First-principles data

formula, space group, system, functional, result
Sr2SH2, P-3m1, +4.5% shear strain between [1-100] and [0001], HSE06+BSE, binding energy of the lowest direct exciton 0.672 eV; energy of the lowest bright exciton 3.287 eV; onset of strong absorption (10 per μm) 3.225 eV; reflectance at 589 nm 15.05 %; refractive index at 589 nm 2.268
AuGaS2, P42/m, lattice fixed to that of AuAlS2, HSE06+BSE, binding energy of the lowest direct exciton 0.680 eV; energy of the lowest bright exciton 3.723 eV; refractive index at 589 nm with excitons 2.307
ordered BCl1.5I1.5, Pm, 4.5 GPa, G0W0+BSE, binding energy of the lowest direct exciton 1.177 eV; refractive index at 589 nm with excitons 2.039
Zn3SiO2F6, P-3m1, -, HSE06+BSE, binding energy of the lowest direct exciton 1.210 eV; refractive index at 589 nm with excitons 1.654